First-principles data

Gd2TeI2 [R-3m] was studied in r2SCAN+rVV10, where its absolute value of the spin moment μ_S at the Gd site (SOC included) equals 7.12 Bohr magnetons.
VTlF2 [R-3m] was studied in r2SCAN+U+rVV10, where its absolute value of the spin moment μ_S at the V site (SOC included) equals 2.28 Bohr magnetons.
PuCu2Rb3Cl9 [C2/m] was studied in r2SCAN+rVV10, where its absolute value of the spin moment μ_S at the Cu site (SOC included) equals 0.26 Bohr magnetons, its absolute value of the spin moment μ_S at the Pu site (SOC included) equals 4.27 Bohr magnetons and its total spin moment (SOC included) equals 3.87 μB per formula unit.
Within r2SCAN+rVV10, Cs2PuBr4F2 [C2/m] is found to have an absolute value of the spin moment μ_S at the Pu site (SOC included) of 3.32 Bohr magnetons and a total spin moment (SOC included) of 3.87 μB per formula unit.
Sr2CrSbO6 [P21/c] was studied in r2SCAN+U, where its absolute value of the spin moment μ_S at the Cr site (SOC included) equals 2.43 Bohr magnetons.
MnRuSb6 [C2/m] was studied in r2SCAN+rVV10, where its absolute value of the spin moment μ_S at the Mn site (SOC included) equals 3.41 Bohr magnetons and its total spin moment (SOC included) equals 3.03 μB per formula unit.
Within r2SCAN, CuPt9Mn2 [P4/mmm] is found to have an absolute value of the spin moment μ_S at the Mn site (SOC included) of 4.04 Bohr magnetons.
Within r2SCAN+U, PbUF6 [Cmme] is found to have an absolute value of the spin moment μ_S at the U site (SOC included) of 1.59 Bohr magnetons.
AuGd2 [Pnma] was studied in r2SCAN, where its absolute value of the spin moment μ_S at the Gd site (SOC included) equals 7.17 Bohr magnetons.
Within r2SCAN, K2Pd3NpS6 [Fmmm] is found to have an absolute value of the spin moment μ_S at the Np site (SOC included) of 2.70 Bohr magnetons.
Within r2SCAN+U, CeSrTlCl6 [P-31c] is found to have an absolute value of the spin moment μ_S at the Ce site (SOC included) of 0.98 Bohr magnetons and a total spin moment (SOC included) of 0.99 μB per formula unit.
Within r2SCAN, Fe4ZrHf2Si4 [Immm] is found to have an absolute value of the spin moment μ_S at the Fe site (SOC included) of 2.19 Bohr magnetons.
NiTiTeO6 [P-31c] was studied in r2SCAN+U, where its absolute value of the spin moment μ_S at the Ni site (SOC included) equals 1.75 Bohr magnetons.
Fe3RhPt2 [P4/mmm] was studied in r2SCAN, where its absolute value of the spin moment μ_S at the Fe site (SOC included) equals 3.31 Bohr magnetons.
Ir12Rh3Mn [P4/mmm] was studied in r2SCAN, where its absolute value of the spin moment μ_S at the Mn site (SOC included) equals 3.40 Bohr magnetons.
Co3IrPt4 [Pmma] was studied in r2SCAN, where its absolute value of the spin moment μ_S at the Co site (SOC included) equals 2.22 Bohr magnetons, its absolute value of the spin moment μ_S at the Ir site (SOC included) equals 0.50 Bohr magnetons, its absolute value of the spin moment μ_S at the Pt site (SOC included) equals 0.32 Bohr magnetons and its total spin moment (SOC included) equals 8.02 μB per formula unit.
SnMnCu2Se3S [Cm] was studied in r2SCAN, where its absolute value of the spin moment μ_S at the Mn site (SOC included) equals 4.17 Bohr magnetons.
Within r2SCAN, Pt9NbTi2 [P4/mmm] is found to have an absolute value of the spin moment μ_S at the Ti site (SOC included) of 0.18 Bohr magnetons and an absolute value of the spin moment μ_S at the Nb site (SOC included) of 0.18 Bohr magnetons.
Within r2SCAN+U, IrNiCu2O6 [R3] is found to have an absolute value of the spin moment μ_S at the Ni site (SOC included) of 1.63 Bohr magnetons, an absolute value of the spin moment μ_S at the Ir site (SOC included) of 0.46 Bohr magnetons and a total spin moment (SOC included) of 1.20 μB per formula unit.
Within r2SCAN+U+rVV10, VPuNaCl6 [P-31c] is found to have an absolute value of the spin moment μ_S at the Pu site (SOC included) of 4.55 Bohr magnetons, an absolute value of the spin moment μ_S at the V site (SOC included) of 2.48 Bohr magnetons and a total spin moment (SOC included) of 3.00 μB per formula unit.
Fe2Gd2I [P6_3/mmc] was studied in r2SCAN, where its absolute value of the spin moment μ_S at the Gd site (SOC included) equals 7.34 Bohr magnetons, its absolute value of the spin moment μ_S at the Fe site (SOC included) equals 2.34 Bohr magnetons and its total spin moment (SOC included) equals 11.62 μB per formula unit.
Pu2FrCl7 [Cmmm] was studied in r2SCAN+U, where its absolute value of the spin moment μ_S at the Pu site (SOC included) equals 4.55 Bohr magnetons.
Within r2SCAN+rVV10, GdTlP2S6 [P2_1] is found to have an absolute value of the spin moment μ_S at the Gd site (SOC included) of 6.97 Bohr magnetons and a total spin moment (SOC included) of 6.97 μB per formula unit.
VHfLi4O6 [C2] was studied in r2SCAN+U, where its absolute value of the spin moment μ_S at the V site (SOC included) equals 0.78 Bohr magnetons.